DFT results

Within r²SCAN+rVV10, tetragonal thallium indium ditelluride is found to have a cell volume V of 527.5 Å³ and a number of formula units Z of 4. Within PET-MAD-S 1.6 (machine-learned potential), Sc₂O₃ (scandia) (P-3m1, trigonal) is found to have a conventional cell volume of 55.08 Å³ and a number of formula units Z of 1.